Calculated properties

Within r²SCAN, BaGd2PdO5 (P4/mbm) is found to have an axial strain ε_a (%) at a volume strain of 1% of 0.36 and a linear strain along c (%) per 1% increase in volume of 0.28.